DFT results

| Crystal | Symmetry | observed | Functional | Enthalpy of formation [eV atom⁻¹] |
|---|---|---|---|---|
| CsAlH$_{4}$ (cesium aluminum hydride) | Pnma, no. 62 | CsAlH4 (phase not stated): formation enthalpy -164.8 kJ/mol (single crystal) | DFT (PBE) | -0.23 |
| LiSrBi$_{2}$Br (lithium strontium bismuth bromide) | P4/nmm, no. 129 | - | r2SCAN+rVV10 | -0.67 |
| anti-ReO3 Cu$_{3}$N | - | formation enthalpy 17.78 kcal/mol, or 0.1928 eV/atom (298 K) | DFT (r2SCAN) | 0.24 |
| Hf$_{2}$Ir$_{2}$PtZn intermetallic | P-3m1, no. 164 | - | DFT (r2SCAN) | -0.86 |
| Mo$_{2}$WN$_{3}$ (molybdenum tungsten nitride) | P-6m2, no. 187 | - | DFT (r2SCAN) | -0.37 |
| Si$_{3}$C$_{2}$Ge | Imm2, no. 44 | - | PET-OMAD-S (machine-learned potential) | 0.07 |
| Cs$_{2}$HfI$_{6}$ (cesium hafnium iodide) | P-3m1, no. 164 | - | DFT (r2SCAN) | -1.44 |
| Zr$_{2}$Ti$_{5}$N$_{8}$ (zirconium titanium nitride) | P-1, no. 2 | - | DFT (r2SCAN) | -1.84 |
| NaHCl$_{2}$ | P6$_{3}$/mmc, no. 194 | - | rev-vdW-DF2 | -1.12 |
| Mg$_{2}$Zn$_{2}$Nb$_{2}$O$_{9}$ (magnesium zinc niobium oxide) | P-3c1, no. 165 | - | r2SCAN+rVV10 | -2.66 |
| paraelectric Sn$_{2}$P$_{2}$S$_{6}$ | - | - | r2SCAN+rVV10 | -0.42 |
| RbAuCl$_{2}$ (rubidium gold chloride) | I-42m, no. 121 | - | r2SCAN+rVV10 | -1.32 |